As measured, CeCoGe3 is found to have a Sommerfeld coefficient of 34 mJ/(mol K²).